Computed values

BiIrWO6 (bismuth iridium tungsten oxide) (P312); r2SCAN meta-GGA; unit cell volume 118.4 Å³; number of atoms in the cell 9
MoCSi (I4mm); DFT (PBEsol); unit cell volume 68.37 Å³; number of formula units Z 2